Calculated properties

Y-Ni-Ga-Al compound YNiGa3Al (Cmcm, #63)
functional: r2SCAN
per-atom electron population of the occupied Y(4d) states: 2.3
occupied Y 4d band centre relative to E_F: -2.86 eV
per-atom electron population of the occupied Ni(3d) states: 8.9
occupied Ni 3d band centre relative to E_F: -2.53 eV
per-atom electron population of the occupied Ga(4s) states: 1.1
occupied Ga 4s band centre relative to E_F: -6.89 eV

C26H34Ag2N10O6 (P-1, #2)
functional: r2SCAN+rVV10 shifted to the HSE06 gap
direct-transition absorption onset at α = 1 × 10⁴ cm⁻¹: 4.23 eV
calculated absorption onset energy minus bandgap: 0.23 eV
direct-transition absorption onset at α = 10 × 10⁴ cm⁻¹: 4.45 eV
direct contribution to the absorption coefficient at 589 nm: 0.00 per μm
maximum theoretical PV efficiency for a 0.5-micrometer-thick absorber (direct absorption only): 0.0 %

monoclinic hafnium oxide, H-S pair (H_i–S_O)
functional: HSE06
remark: S_O–H_i(+7) is lower with its parts further apart; S_O–H_i(+7) may not be converged; a level of S_O–H_i may be missing
defect magnetic moment μ in the q = +7 state: 0 μ_B

CsPbP (P63mc), temperature: 600, bands: hse06, carriers: holes, doping: 19
functional: AMSET without the carriers' screening of phonons (r2SCAN's bands fitted to HSE06's, with spin-orbit coupling)
μ_h (AMSET, 600 K): 30 cm²/(V s)
hole drift mobility along the second-best axis at T = 600 K from AMSET: 21 cm²/(V s)
relative contribution of polar optical phonons to hole scattering in the pure crystal at 600 K: 94 %
intrinsic hole–polar-phonon scattering rate at 600 K: 96.7 per ps
AMSET-calculated mobility at 600 K for a hole concentration of 10¹⁹ cm⁻³: 24 cm²/(V s)
σ (p = 10¹⁹ cm⁻³, 600 K, AMSET): 38 S/cm

PNS2Cl6 (Immm, #71)
functional: G0W0+BSE
ground-state direct-exciton binding energy: 1.856 eV
excitation energy of the lowest-lying bright excitonic state: 3.871 eV
refractive index at 589 nm including excitonic effects: 1.915

Ba2SiTe2Se2 (P21/m)
functional: HSE06
calculated lowest direct bandgap: 2.33 eV
calculated band-gap energy (incl. SOC): 2.16 eV
calculated direct gap E_g,dir with spin-orbit coupling included: 2.18 eV

Ba-Sr-Ag-Bi compound BaSrAgBi (F-43m, #216), under 6 GPa
functional: rSCAN
cell volume per atom: 30.5 Å³ per atom

BaNi(CO3)2 (R-3, #148)
functional: r2SCAN+U
Weiss constant θ: -21 K

strontium rhodium carbide Sr4Rh3C5 (C2/m, #12)
functional: r2SCAN
average net Bader charge per Sr atom: 1.44 e
average net Bader charge per Rh atom: -0.45 e
average net Bader charge per C atom: -0.88 e

NaCaTeI (R3m, #160)
functional: PET-OMAD-S (machine-learned potential)
Voigt–Reuss–Hill shear modulus: 10.06 GPa
VRH-averaged elastic modulus E: 25.61 GPa
elastic stiffness c11: 38.75 GPa
elastic stiffness c12: 10.73 GPa
elastic stiffness c13: 12.95 GPa
elastic stiffness c33: 22.98 GPa

ZnIn2GeN4 (I-42m, #121)
functional: HSE06 with spin–orbit coupling
intrinsic a-axis thermopower at 900 K: -646 μV/K
intrinsic Seebeck coefficient along the c axis at 900 K: -575 μV/K

EuBi2S4 (Pnma)
functional: r2SCAN
C44: 35.5 GPa
C55: 23.0 GPa
C66: 29.7 GPa

potassium magnesium tin sulfide K2MgSnS4 (I-42m, #121)
functional: PBE0-1/3
calculated band-gap energy: 5.03 eV

thorium diantimonide (P4/nmm, #129)
functional: r2SCAN+rVV10
450 nm reflectance: 50 %
550 nm reflectance: 45 %
633 nm reflectance: 42 %
650 nm reflectance: 41 %

Sr2Si5N8 (Pmn2_1, #31)
functional: HSE06
cell volume per atom: 12.1 Å³ per atom

CaFe5O7 (Cmcm), (130) surface, ending in CaO (out of CaO3) over 2 O, 2 Fe, 2 O (out of CaO3), 2 Fe, 2 O, 2 Fe, 2 O, 2 Fe, CaO3, 2 Fe, 2 O, 2 O, 2 Fe, CaO3 and 2 Fe, from the bulk band edges
functional: HSE06
VBM depth below vacuum: 4.21 eV